When an In (101) coating on 4H-structured SiC (10−10) is calculated with r2SCAN+rVV10, the interfacial spacing d is 1.79 Å.
When ZrNbGa [P4/nmm] is calculated with r2SCAN meta-GGA, the average volume per atom is 18.9 Å^3/atom.
When ZrIr2Fe [P4/mmm] is calculated with LDA+SOC, the D(E) averaged from about 0.4 eV below to about 0.4 eV above EF is 1.092 states/eV per atom, the highest spin magnetic moment among all atomic sites is 1.592 μ_B and the max. abs. orbital moment on a single atom is 0.120 μ_B.
We ran r2SCAN meta-GGA on MgAg3Zn8 [P3m1] and found that its average volume per atom is 15.2 Å^3/atom.